Sc2BiSe (R3m)
functional: DFT-r2SCAN
elastic shear modulus: 42.6 GPa
tensile modulus: 107 GPa
Poisson coefficient: 0.25
mass per unit volume: 6.61 g/cm^3
bulk modulus (K): 70.9 GPa
universal anisotropy: 0.14